| Compound | Space group | Method | ΔE relative to the Pm configuration [meV atom⁻¹] |
|---|---|---|---|
| Pb$_{3}$GeSe$_{4}$ | C2/m | r²SCAN+rVV10 | -5.083 |